Simulation summary

At the GGA-PBEsol level, ordered SnS0.25Se0.5Te0.25 in Cmmm (remark: without LO-TO splitting) shows a highest Γ-point phonon frequency of 160 cm⁻¹.

According to r²SCAN, AlInMgS4 in I-4 (for T = 600 K) has a 50% thermal conductivity accumulation frequency at 100 nm grain size of 50 cm⁻¹ and a 90% thermal conductivity accumulation frequency at 100 nm grain size of 115 cm⁻¹.

At the r²SCAN+rVV10 level, K2Se6UY2 in C2/m shows a ΔE_hull of 11 meV/atom, a crystal binding energy relative to isolated atoms of 4.88 eV atom⁻¹, a crystal density of 4.69 g/cm³ and a SOC-corrected formation energy of -1.901 eV atom⁻¹.

According to r²SCAN, the (210) facet of silver fluoride (AgF) in Pm-3m (outermost layer half a plane of F, subsurface Ag) has a scalar surface stress ½ Tr f (positive if tensile) of 0.7 N/m.

At the r²SCAN with HSE06 band edges level, Se_Si in silicon-I (remark: further charges may be stable) shows a number of unpaired spins in charge state +2 of 0.00, a number of unpaired spins in charge state +1 of 1 and a number of unpaired spins in charge state 0 of 0.00.

According to r²SCAN+rVV10, amorphous Zn-W-Sn-O (cation ratio Zn:W:Sn = 69:19:12) (remark: a learned potential made the glass) has a minimum thermal conductivity at 300 K (Cahill-Pohl model) of 0.85 W/m·K, a high-temperature minimum thermal conductivity (Cahill model) of 0.93 W/m·K, a longitudinal acoustic (LA) sound velocity vLA of 4.52 km s⁻¹ and a transverse sound velocity of 2.26 km s⁻¹.

According to GGA-PBEsol, SrRh2S6 in P-31m has an average volume per atom of 19.3 A^3/atom.

According to r²SCAN, La3Cu8Ga3 in C2/m has a density of states at the Fermi level of 0.51 per eV per atom.

According to r²SCAN, Al4GaPt in I41/amd has a stiffness coefficient c11 of 157 GPa, a stiffness coefficient c12 of 82.8 GPa, a stiffness coefficient c13 of 79.9 GPa, a stiffness coefficient c33 of 174 GPa, a stiffness coefficient c44 of 73.9 GPa and a stiffness coefficient c66 of 76.5 GPa.

At the r²SCAN level, zircon-type scandium vanadate (at 4 gigapascals) shows a frequency of the lowest Γ-point optical mode (negative values denote imaginary frequencies) of 82.38 cm⁻¹.

At the r²SCAN level, Ge2O7Sr3 in I4/mmm shows a compression modulus of 152 GPa.

At the r²SCAN level, LaCu2Si in P63/mmc shows a ΔHf of -0.42 eV atom⁻¹.